{"compound": "scheelite-type BaWO4", "space_group": "I41/a", "method": "RPBE", "volume of the unit cell (Z = 4) [Å³]": 439.0, "volume per atom [Å³]": 18.29}
{"compound": "KMnO4", "space_group": "P21/c, No. 14", "method": "r2SCAN+rVV10", "cell volume (Z = 4) [Å³]": 380.2, "volume per atom [Å³]": 15.84}
{"compound": "Sr2Se3", "space_group": "I41md, No. 109", "method": "LDA", "volume of the unit cell [Å³]": 518.1, "number of atoms in the cell": 20}
{"compound": "Cd2Mn5Fe2S10", "space_group": "P1, No. 1", "method": "r2SCAN+rVV10", "cell volume V (Z = 1) [Å³]": 413.1}